First-principles data

Crystal  Space group  Theory  Vibrational entropy at 50 K [J/(mol K)]  Vibrational entropy at 100 K [J/(mol K)]  Vibrational entropy at 200 K [J/(mol K)]  Vibrational entropy at 298 K [J/(mol K)]  Vibrational entropy at 600 K [J/(mol K)]  Vibrational entropy at 1000 K [J/(mol K)]  measured
V3GaC  Cmcm  r2SCAN  4.5  23.5  69.5  106.5  183.5  244.5  -
Li3Y(BO3)2  P21/c  r2SCAN  6  31  102  168  326  464  -
HgAu2F8  P4/mcc  r2SCAN  52  124  241  329  503  639  -
zircon erbium orthovanadate (ErVO4)  -  r2SCAN  7.8  30.6  79.8  120.0  207.6  279.0  -
SrCaZnP2  Cmc21  r2SCAN  16.0  53.0  117.5  162.0  246.0  309.0  -
Hf2Se3S  P-3m1  r2SCAN+rVV10  28.2  78.6  160.2  214.8  316.2  391.8  -
BiAl2SbO8  Cmmm  r2SCAN  7  34  108  181  354  497  -
α-Sr2VO4  -  r2SCAN+U  9.1  39.9  104.3  157.5  266.0  352.1  -
Ba10Bi4O3  I4/mmm  r2SCAN+rVV10  184  394  656  819  1112  1326  -
RbAuI3  C2/m  r2SCAN+rVV10  84.0  154.5  236.0  284.5  371.0  434.5  -
MgHgSn2P4  I-4  r2SCAN+rVV10  40.8  94.4  186.4  253.6  385.6  485.6  -
CsLiF2  C2/c  r2SCAN  20.0  48.8  93.2  126.0  190.0  240.0  -
zircon-type scandium phosphate (ScPO4)  -  r2SCAN  1.8  13.8  49.2  82.8  162.6  232.2  -
CuGa2AsTe2  I-4m2  r2SCAN+rVV10  31.2  84.6  167.4  223.2  324.6  400.8  -
Na3ScBr6  P-31c  r2SCAN+rVV10  78  184  332  426  597  724  -
strontium fluorovanadate (Sr5V3O12F)  P63/m  r2SCAN  46  153  349  498  813  1067  -
GaAl(BO3)2  R-3  r2SCAN  2  13  58  107  231  343  -
Bi12FeO20  I222  r2SCAN+U  145  356  700  960  1482  1888  -
cadmium bromide (CdBr2)  R-3m  r2SCAN+rVV10  25.5  60.9  107.4  135.9  187.8  225.9  CdBr2 (hexagonal): standard entropy 137.2 J/(mol K) (298 K)
Ca2VO3  P-3m1  r2SCAN+U  2.4  17.4  66.0  109.8  203.4  277.8  -
La4N2Te3  Pnma  r2SCAN+rVV10  52.2  136.8  255.6  335.7  485.1  598.5  -
Ag2SnGeS4  Pmn21  r2SCAN  58.4  128.8  232.8  304.0  438.4  539.2  -
Ru2Si  Pnma  r2SCAN  4.2  20.4  53.7  79.2  128.4  165.9  -
Sc3NiSi3  C2/m  r2SCAN  7.0  37.8  111.3  169.4  283.5  371.0  -
potassium gadolinium tungstate (KGdW2O8)  C2/c  r2SCAN  23  76  178  260  438  583  -
Cs2MgH4  I4/mmm  r2SCAN  30.1  65.8  115.5  154.0  245.0  325.5  -
SnMoO4  I41md  r2SCAN  4.2  20.4  63.6  103.8  193.2  265.8  -
ScGa2  Imma  r2SCAN  8.7  32.4  72.6  100.2  150.9  188.7  -
YbHg3  P63/mmc  r2SCAN  67.6  128.0  194.8  234.0  303.6  354.4  -
Na2Mg2RuH8  Pbam  r2SCAN  12  48  121  183  332  469  -
Eu3(BO3)2  C2/c  r2SCAN  25  77  170  242  395  524  -
LuCuO3  Pnma  r2SCAN  7.0  25.5  65.5  100.5  176.0  237.0  -